DFT results

## Pt3Ni3GeSi2 (#174)
GGA-PBE results
unit cell volume: 119.6 Å³
number of atoms in the cell: 9

## Rh2PdSi3 (#189)
r²SCAN results
unit cell volume (Z = 1): 89.70 Å³